DFT results

When ZrMo2O8 (P-3m1) is calculated with r2SCAN+rVV10, the cell volume V (11 atoms) is 167.9 Å³ and the volume per atom is 15.26 Å³.
When In2CrO3 (P1) is calculated with r2SCAN+U, the unit-cell volume is 993.6 Å³, the number of formula units Z is 12 and the volume per atom is 13.80 Å³.
We ran DFT-HSE06 on ScAlO3 (R-3c) and found that its cell volume V (hexagonal axes, 30 atoms) is 282.6 Å³ and its volume per atom is 9.419 Å³.
We ran DFT-r2SCAN on Sc3Sb2S (P-3m1) and found that its unit cell volume is 136.1 Å³ and its number of atoms in the cell is 6.